With DFT (r2SCAN), we obtain for MgCu2Ge (space group #63) a resistivity times mean free path along worst axis of 13.2 ×10⁻¹⁶ Ω m².
Calculations on v_{Pt} (q = 0) (next to 8 Mo and 4 W) in W3Mo3Pt2 (space group #115) (32-atom cell, μ_i = μ_i(pure element)) with DFT (PBEsol) yield a defect formation energy of 4.4 eV.